compound  symmetry  method  result
TlGaSSe  P63mc, hexagonal  MACE-MPA-0+D3(BJ) (machine-learned potential)  unit cell volume 207.0 Å³; number of atoms in the cell 8; volume per atom 25.87 Å³
AlB3N2P2  Cm, monoclinic  GFN1-xTB (tight binding)  unit cell volume 167.8 Å³; number of atoms in the cell 16
cadmoselite (cadmium selenide)  -  PET-OMat-S (machine-learned potential)  unit cell volume (4 atoms) 119.6 Å³; volume per atom 29.90 Å³
Zr3SiO8  P-43m  PBEsol  volume of the unit cell 125.8 Å³; number of atoms in the cell 12
Te  Pm-3m  LAK  unit cell volume 33.97 Å³; number of atoms in the cell 1
Mo4S5Se3  P3m1, trigonal  PET-MAD-S 1.6+D3(BJ) (machine-learned potential)  unit cell volume 225.6 Å³; number of formula units Z 1
Cu3Ag3Sn2In2  Pm, monoclinic  PBEsol  unit-cell volume 182.6 Å³; number of formula units Z 1; volume per atom 18.26 Å³
CSi5  P3m1  LDA  unit cell volume (Z = 1) 98.08 Å³
Y2Pt2Ga  C2/c  r²SCAN  unit-cell volume (Z = 4) 410.8 Å³
Hf3V3C2N4  P3m1  r²SCAN  unit cell volume (Z = 1) 124.4 Å³; volume per atom 10.36 Å³
Hf2GeN4  I-42d, tetragonal  r²SCAN  unit cell volume 356.6 Å³; number of formula units Z 4
CsSbS2  P21/c, monoclinic  HSE06+D3  unit-cell volume 491.2 Å³; number of atoms in the cell 16
Rb2K2OBr2  I4/mmm, tetragonal  BLYP+D3  cell volume V 504.7 Å³; number of formula units Z 2; volume per atom 36.05 Å³
FeAu5Ag2  I4/mmm  LDA  unit cell volume 253.5 Å³; number of atoms in the cell 16; volume per atom 15.85 Å³
B2 HfRh  -  revTPSS  volume of the unit cell 33.76 Å³; number of atoms in the cell 2
NaTl2CaCl5  Cmc21  r²SCAN+rVV10  volume of the conventional unit cell 999.4 Å³; number of atoms in the cell 36